Simulation summary

r²SCAN predicts that Mg3PdPt2In3 (P-62m) has an imaginary part of the interband dielectric function at 0.5 eV of 69, an imaginary part of the interband dielectric function at 0.75 eV of 45, an imaginary part of the interband dielectric function at 1 eV of 45, an imaginary part of the interband dielectric function at 1.25 eV of 44, an imaginary part of the interband dielectric function at 1.5 eV of 29 and an imaginary part of the interband dielectric function at 2 eV of 15.